BaLaCoO4 [I4mm, tetragonal] / MACE-MPA-0 (machine-learned potential) / volume of the conventional unit cell (14 atoms) 208.8 Å³
anatase (titanium dioxide) / GFN1-xTB (tight binding) / volume of the conventional unit cell (Z = 4) 122.1 Å³
Be3ZnSe3Te [Pm, monoclinic] / HSE06 / volume of the conventional unit cell (Z = 1) 158.5 Å³
Rh3GaC [Pm-3m, cubic] / r2SCAN / volume of the conventional unit cell (5 atoms) 64.67 Å³ / volume per atom 12.93 Å³
Sc2FeAl4Ge2 [I4/mmm, tetragonal] / MACE-MPA-0 (machine-learned potential) / volume of the conventional unit cell 308.8 Å³ / number of atoms in the cell 18
ScAl3N4 [Pmn21] / r2SCAN / volume of the conventional unit cell 180.5 Å³ / number of formula units Z 2 / volume per atom 11.28 Å³
Na4Al3Ge20 [Pm-3n, cubic] / r2SCAN+rVV10 / volume of the conventional unit cell 1214 Å³ / number of formula units Z 2 / volume per atom 22.49 Å³
Ba2AlRuO6 [P-3m1] / r2SCAN / volume of the conventional unit cell (Z = 2) 262.4 Å³ / volume per atom 13.12 Å³
cubic titanium trialuminide / PBEsol / volume of the conventional unit cell (4 atoms) 61.58 Å³
wurtzite lithium iodide / WC / volume of the conventional unit cell 128.0 Å³ / number of atoms in the cell 4
Ge6SeS5 [Cm, monoclinic] / rVV10 (remark: doubtful: it relaxed to a cell whose proportions differ from the given one's by over 8%) / volume of the conventional unit cell (24 atoms) 555.9 Å³ / volume per atom 23.16 Å³
C10H8N6O7 [P-1, triclinic] / r2SCAN+rVV10 / volume of the conventional unit cell 600.8 Å³ / number of atoms in the cell 62
Ba2Hf3S8 [C2/m] / r2SCAN / volume of the conventional unit cell 709.9 Å³ / number of formula units Z 2 / volume per atom 27.30 Å³
Ru4GeSi3 [R3, rhombohedral] / PET-MAD-S 1.6+D3(BJ) (machine-learned potential) / volume of the conventional unit cell (hexagonal axes, 24 atoms) 315.8 Å³
Ge2HfSnO6 [P4/mmm, tetragonal] / SevenNet-l3i5 (machine-learned potential) / volume of the conventional unit cell 134.0 Å³ / number of atoms in the cell 10
Hf3MoN [Pm-3m, cubic] / r2SCAN / volume of the conventional unit cell 85.16 Å³ / number of formula units Z 1
Ba4PNI2 [P2/m] / r2SCAN+rVV10 / volume of the conventional unit cell (Z = 1) 285.3 Å³
TlHgCl3 [Pnma, orthorhombic] / revPBE (remark: it relaxed far from the starting structure) / volume of the conventional unit cell (Z = 4) 872.0 Å³
Pr2Mn3C6 [Cmmm, orthorhombic] / PBE / volume of the conventional unit cell (Z = 2) 239.8 Å³
Zr2Ge [I4/mcm, tetragonal] / r2SCAN / volume of the conventional unit cell 240.5 Å³ / number of formula units Z 4 / volume per atom 20.04 Å³
Zr3N [R-3c, rhombohedral] / r2SCAN+D3(BJ)-ATM / volume of the conventional unit cell (hexagonal axes) 434.0 Å³ / number of atoms in the cell 24
NbNiSi [Pnma] / r2SCAN / volume of the conventional unit cell 160.5 Å³ / number of atoms in the cell 12 / volume per atom 13.38 Å³
Ta2NbWO8 [P-1, triclinic] / r2SCAN / volume of the conventional unit cell (12 atoms) 138.8 Å³
SnSSe [P3m1] / SevenNet-0+D3(BJ) (machine-learned potential) / volume of the conventional unit cell 283.0 Å³ / number of formula units Z 4 / volume per atom 23.58 Å³
PbTiCSn [Pmm2, orthorhombic] / LDA / volume of the conventional unit cell 84.79 Å³ / number of formula units Z 1 / volume per atom 21.20 Å³
InTe3 [P1, triclinic] / r2SCAN / volume of the conventional unit cell (8 atoms) 316.1 Å³
Nb6TaZn [I4/mmm, tetragonal] / PET-OMat-S (machine-learned potential) / volume of the conventional unit cell (Z = 2) 287.2 Å³
MgSc2Ta [Cmmm, orthorhombic] / BEEF-vdW / volume of the conventional unit cell (8 atoms) 175.4 Å³
barium platinate (BaPtO3) [P6_3mc, hexagonal] / SCAN+rVV10 / volume of the conventional unit cell 153.2 Å³ / number of atoms in the cell 10
Sr2Rh12Bi7 [P-6, hexagonal] / r2SCAN / volume of the conventional unit cell 418.3 Å³ / number of atoms in the cell 21 / volume per atom 19.92 Å³
shandite-type Pd3Pb2Se2 / PBEsol / volume of the conventional unit cell (hexagonal axes, 21 atoms) 438.3 Å³
C10H10N4 [P2_12_12, orthorhombic] / r2SCAN+rVV10 / volume of the conventional unit cell (Z = 2) 418.6 Å³